DFT results

Formula, Symmetry, Functional, Calculated electronic band gap [eV]
tetragonal WFe5Al4, "P4/mmm, no. 123", HSE12s, 0.0